{"compound": "UOs2", "space_group": "P63/mmc", "method": "r²SCAN", "total spin moment [μB/formula unit]": 1.72}
{"compound": "strontium magnesium bromide SrMg2Br6", "space_group": "C2/m, monoclinic", "method": "HSE06+D3", "total spin moment [μB/formula unit]": 0.00}
{"compound": "β-copper(I) gallium oxide", "method": "r²SCAN", "total spin moment [μB/formula unit]": 0.00}
{"compound": "Ca12Be17O29", "space_group": "F-43m", "method": "r²SCAN", "total spin moment [μB/formula unit]": 0.00}
{"compound": "potassium rubidium nickel oxide K3RbNi2O4", "space_group": "Amm2, orthorhombic", "method": "GGA-PBE", "remark": "another spin order may be lower", "total spin moment [μB/formula unit]": 4.0}
{"compound": "MgCoZn4O6", "space_group": "P3", "method": "LDA", "remark": "another spin order may be lower", "total spin moment [μB/formula unit]": 3.06}
{"compound": "AgSi3As5", "space_group": "P6_3mc, hexagonal", "method": "r2SCAN+rVV10", "total spin moment [μB/formula unit]": 0.00}
{"compound": "zirconium tantalum indium carbide Zr2Ta2In2C3", "space_group": "P-3m1, trigonal", "method": "r²SCAN", "total spin moment [μB/formula unit]": 0.00}
{"compound": "tungsten nickel phosphide WNiP", "space_group": "P-62m, hexagonal", "method": "r²SCAN", "total spin moment [μB/formula unit]": 0.00}
{"compound": "erbium copper silicide ErCuSi", "space_group": "P6_3/mmc, hexagonal", "method": "GGA-PBE", "remark": "4f moments left out", "total spin moment [μB/formula unit]": 0.00}
{"compound": "RhNi3 intermetallic", "space_group": "P6_3/mmc, hexagonal", "method": "v2-sregTM", "total spin moment [μB/formula unit]": 3.12}
{"compound": "BAsO4 (boron arsenate)", "space_group": "C222_1, orthorhombic", "method": "HSE06", "total spin moment [μB/formula unit]": 0.00}
{"compound": "ZrTiMo intermetallic", "space_group": "Imma, orthorhombic", "method": "r²SCAN", "total spin moment [μB/formula unit]": 0.00}
{"compound": "molybdenum zirconium tin sulfide Mo2ZrSnS8", "space_group": "Amm2, orthorhombic", "method": "r2SCAN+D3(BJ)", "remark": "another spin order may be lower", "total spin moment [μB/formula unit]": 0.59}
{"compound": "Co2AgGa2", "space_group": "P-3m1", "method": "HSE06", "remark": "another spin order may be lower", "total spin moment [μB/formula unit]": 3.88}
{"compound": "Co3SiGe2", "space_group": "P-3m1, trigonal", "method": "LDA", "remark": "another spin order may be lower", "total spin moment [μB/formula unit]": 1.25}
{"compound": "lithium cobalt fluoride Li2CoF4", "space_group": "Imma, orthorhombic", "method": "r2SCAN+U", "total spin moment [μB/formula unit]": 0.00}
{"compound": "MnFe2Si", "space_group": "Fm-3m", "method": "PW91", "remark": "not the ground state", "total spin moment [μB/formula unit]": 3.00}
{"compound": "CdSeO4 (cadmium selenate)", "space_group": "Pmn2_1, orthorhombic", "method": "r²SCAN", "total spin moment [μB/formula unit]": 0.00}
{"compound": "Zr4TiZn intermetallic", "space_group": "Cmmm, orthorhombic", "method": "r²SCAN", "total spin moment [μB/formula unit]": 2.87}
{"compound": "cesium rubidium oxide Cs2Rb4O", "space_group": "I4_1/acd, tetragonal", "method": "GGA-PBEsol", "total spin moment [μB/formula unit]": 0.00}
{"compound": "CdTe2", "space_group": "R-3m", "method": "r2SCAN+rVV10", "total spin moment [μB/formula unit]": 0.00}
{"compound": "La2MnCoSn2 intermetallic", "space_group": "P-4m2, tetragonal", "method": "GGA-PBE", "remark": "another spin order may be lower", "total spin moment [μB/formula unit]": 4.64}
{"compound": "VBO4", "space_group": "I-4", "method": "HSE06", "total spin moment [μB/formula unit]": 0.00}
{"compound": "CoIr3Pt8 intermetallic", "space_group": "C2/m, monoclinic", "method": "GGA-PBEsol", "remark": "another spin order may be lower", "total spin moment [μB/formula unit]": 3.34}
{"compound": "Na2UTiO6", "space_group": "P21/c", "method": "HSEsol", "total spin moment [μB/formula unit]": 0.00}
{"compound": "orthorhombic strontium hafnium oxide", "space_group": "Pnma, orthorhombic", "method": "r2SCANh", "total spin moment [μB/formula unit]": 0.00}
{"compound": "Rb2KAlF6", "space_group": "I4/m", "method": "GGA-PBE", "total spin moment [μB/formula unit]": 0.00}
{"compound": "TiCo4Au intermetallic", "space_group": "F-43m, cubic", "method": "r²SCAN", "remark": "doubtful", "total spin moment [μB/formula unit]": 5.78}
{"compound": "La2(CN2)NI", "space_group": "Cmmm", "method": "r²SCAN", "total spin moment [μB/formula unit]": 0.00}
{"compound": "LiWIn26P26", "space_group": "F-43m", "method": "r²SCAN", "total spin moment [μB/formula unit]": 0.00}
{"compound": "silver tin telluride Ag2SnTe3", "space_group": "Cc, monoclinic", "method": "r²SCAN", "total spin moment [μB/formula unit]": 0.00}